Computed values

r²SCAN gives SnScSbO<sub>6</sub> (space group P4<sub>2</sub>nm) a hydrogenic donor ionization energy E<sub>D</sub> of 37.3 meV, a hydrogenic donor radius of 15.1 Å and a total (electronic + ionic) dielectric constant ε<sub>0</sub> for screening of a point charge of 12.7.